First-principles data

Ni6CoMo (#38) was studied in DFT-r2SCAN, where its volume per atom equals 11.1 Å³/atom.

Within DFT-r2SCAN, PtTiZr2 (#123) is found to have a volume per atom of 19.4 Å³/atom.

Within DFT-r2SCAN, Nb3ScMg4N8 (#166) is found to have a volume per atom of 10.5 Å³/atom.

SrBaO2 (#123) was studied in r2SCAN+rVV10, where its volume per atom equals 19.1 Å³/atom.

Bi2SnZn (#122) was studied in r2SCAN+SOC, where its volume per atom equals 35.1 Å³/atom.

Within DFT (LDA), Cu2InAlSe4 (I-4) (+1.5% biaxial strain in the (001) plane) is found to have a volume per atom of 22.2 Å³/atom.

Within BEEF-vdW, TaTiC2 (#99) is found to have a volume per atom of 10.8 Å³/atom.

Y3Cu4Ge4 (Immm) was studied in DFT-r2SCAN, where its volume per atom equals 17.5 Å³/atom.

Within PET-MAD-S 1.6 (machine-learned potential), Li3Cl2At (#44) (-2.4% biaxial strain in the (001) plane) is found to have a volume per atom of 24.6 Å³/atom.

In3P2As (#156) was studied in r2SCAN+rVV10+SOC, where its volume per atom equals 26.3 Å³/atom.

La2OTe2 (#72) was studied in r2SCAN+rVV10, where its volume per atom equals 28.1 Å³/atom.

Within SevenNet-0 (machine-learned potential), In5CuS4Se4 (#111) is found to have a volume per atom of 27.4 Å³/atom.